* RhBi3Te (P21/m): r2SCAN+rVV10 C44 9.1 GPa, C55 12.1 GPa, C66 3.1 GPa, C15 3.0 GPa, C35 -9.9 GPa
* Ti4PdC2 (Cmcm): r²SCAN C44 86.8 GPa, C55 105 GPa, C66 128 GPa